At the r2SCAN level, Nd4Na5Si4O16F (I-4) (remark: 4f levels left out) shows an energy above hull (E_hull) of 0.0 meV per atom and a volumetric mass density of 4.60 g/cm³.
According to r2SCAN, Pd2Tl2O7 (Fd-3m) has an energy above hull (E_hull) of 0.0 meV per atom, a crystal binding energy relative to isolated atoms of 3.66 eV atom⁻¹, a volumetric mass density of 9.36 g/cm³ and a formation enthalpy with spin-orbit coupling of -0.708 eV atom⁻¹.
According to r2SCAN, ordered Rb0.25K0.5Li0.25H (Cmcm) has an energy above hull (E_hull) of 35 meV per atom, a crystal binding energy relative to isolated atoms of 1.96 eV atom⁻¹ and a volumetric mass density of 1.76 g/cm³.
At the r2SCAN+U+rVV10 level, Sn2MnBaBr8 (P-1) shows an energy above hull (E_hull) of 59 meV per atom, a volumetric mass density of 4.74 g/cm³ and a formation enthalpy with spin-orbit coupling of -1.304 eV atom⁻¹.
At the r2SCAN+rVV10 level, CrCsP2Se6S (C2) shows an energy above hull (E_hull) of 4 meV per atom, a crystal binding energy relative to isolated atoms of 3.38 eV atom⁻¹ and a volumetric mass density of 4.10 g/cm³.
According to r2SCAN, GaZnF5 (Immm) has an energy above hull (E_hull) of 60 meV per atom, a crystal binding energy relative to isolated atoms of 3.95 eV atom⁻¹ and a volumetric mass density of 4.40 g/cm³.
At the r2SCAN+rVV10 level, InSrK2Cl5 (Cmc2_1) shows an energy above hull (E_hull) of 100 meV per atom, a crystal binding energy relative to isolated atoms of 3.58 eV atom⁻¹ and a volumetric mass density of 2.51 g/cm³.
At the r2SCAN level, SrBa2TeO6 (C2/m) shows an energy above hull (E_hull) of 0.0 meV per atom, a crystal binding energy relative to isolated atoms of 5.08 eV atom⁻¹, a volumetric mass density of 6.12 g/cm³ and a formation enthalpy with spin-orbit coupling of -2.555 eV atom⁻¹.
At the r2SCAN+rVV10 level, LiRaSb (P63/mmc) shows an energy above hull (E_hull) of 0.0 meV per atom, a crystal binding energy relative to isolated atoms of 3.08 eV atom⁻¹, a volumetric mass density of 5.79 g/cm³ and a formation enthalpy with spin-orbit coupling of -1.057 eV atom⁻¹.
At the r2SCAN+U level, Cr2NaCl6 (C2/m) shows an energy above hull (E_hull) of 25 meV per atom and a volumetric mass density of 2.70 g/cm³.
According to r2SCAN, SnIn2MgO6 (R3) has an energy above hull (E_hull) of 19 meV per atom, a crystal binding energy relative to isolated atoms of 4.75 eV atom⁻¹, a volumetric mass density of 6.51 g/cm³ and a formation enthalpy with spin-orbit coupling of -2.062 eV atom⁻¹.
At the r2SCAN+U level, V2O3F3 (P1) shows an energy above hull (E_hull) of 16 meV per atom and a volumetric mass density of 3.43 g/cm³.
At the r2SCAN+rVV10 level, Cs2AgAcI6 (P-3m1) shows an energy above hull (E_hull) of 53 meV per atom, a crystal binding energy relative to isolated atoms of 3.21 eV atom⁻¹, a volumetric mass density of 4.99 g/cm³ and a formation enthalpy with spin-orbit coupling of -1.471 eV atom⁻¹.
At the r2SCAN level, Ag2GeO3 (P2_12_12_1) shows an energy above hull (E_hull) of 15 meV per atom, a crystal binding energy relative to isolated atoms of 4.00 eV atom⁻¹ and a volumetric mass density of 6.50 g/cm³.
At the r2SCAN level, CaAuSe2O6 (C2/c) shows an energy above hull (E_hull) of 88 meV per atom, a crystal binding energy relative to isolated atoms of 3.97 eV atom⁻¹, a volumetric mass density of 5.31 g/cm³ and a formation enthalpy with spin-orbit coupling of -1.210 eV atom⁻¹.
At the r2SCAN+rVV10 level, RhBi2Se4Br (C2/m) shows an energy above hull (E_hull) of 33 meV per atom, a crystal binding energy relative to isolated atoms of 3.41 eV atom⁻¹, a volumetric mass density of 7.41 g/cm³ and a formation enthalpy with spin-orbit coupling of -0.453 eV atom⁻¹.